formula & space group & theory & remark & result \\
\hline
Eu1 Fe1 O6 Te1 & P3̄1c, no. 163 & r²SCAN+U & - & mean on site force constant (Eu) 150 N/m; mean on site force constant (Fe) 264 N/m; mean on site force constant (Te) 693 N/m; mean on site force constant (O) 208 N/m \\
Pd4 Rh1 Y5 & P4/mmm, no. 123 & r2SCAN & - & permittivity at 633 nm (ε1) -5.4; permittivity at 633 nm (ε2) 8.7 \\
W15Mo16Cr & F-43m & r2SCAN & - & volume 15.6 Å³ per atom \\
Na1 O3 Ru1 & R3̄c, no. 167 & LDA & doubtful: it includes the strain energy of another functional's geometry & formation energy -1.55 eV per atom \\
Am1 K2 O12 Te3 & R3̄m, no. 166 & r2SCAN & - & field gradient Vzz (K) 0.21 ×10²¹ V/m²; field gradient's asymmetry (K) 0.00; quadrupole coupling size (K) 0.309 MHz; highest NQR line (K) 0.154 MHz; field gradient Vzz (Te) -19.0 ×10²¹ V/m²; field gradient's asymmetry (Te) 0.23 \\
amorphous Zr59Y35Ti6 oxide & - & r²SCAN+rVV10 & a learned potential made the glass; this method failed its lab check; its conductivities tend to be low & Allen-Feldman thermal conductivity at 300 K 1.01 W/(m K); thermal diffusivity at 300 K 0.407 mm²/s \\
Ga1 N3 O3 Si3 & P6̄m2, no. 187 & r2SCAN & - & net magnetic moment 0.00 μB per atom \\
Ta/ZnSe(110) contact & - & r2SCAN & - & interface energy 0.14 J/m² \\